{"compound": "CaHfO3", "space_group": "R-3", "system": "temperature: 300, mass of: Ca, mass: 300.0", "method": "Boltzmann equation in r²SCAN, with Ca's mass set to 300", "wave-like tunneling fraction of the lattice thermal conductivity at 300 K from the Boltzmann transport equation in r2SCAN with the mass of one element altered [%]": 3.10, "four-phonon contribution to the total scattering rate of heat-carrying phonons at 300 K with one element's mass modified (BTE, r2SCAN) [%]": 4.9, "phonon mean free path at 50% cumulative lattice thermal conductivity at 300 K (BTE, r2SCAN, one element's mass changed) [nm]": 105.3, "a-axis lattice thermal conductivity κ_lat at 300 K with mass substitution on one element (r2SCAN, phonon BTE) [W m⁻¹ K⁻¹]": 6.91, "κl,b (300 K, BTE, r2SCAN, mass substitution on one element) [W m⁻¹ K⁻¹]": 6.91, "c-axis lattice thermal conductivity at 300 K from the Boltzmann transport equation in r2SCAN with the atomic mass of one element altered [W m⁻¹ K⁻¹]": 6.35}